First-principles data

TiCo2Nb in No. 123
functional: GGA-PBEsol
remark: not the ground state
total spin moment: 2.30 μB per formula unit

FePd2Pt in Pmmm
functional: r²SCAN
remark: another spin order may be lower
net magnetic moment: 4.20 μB/formula unit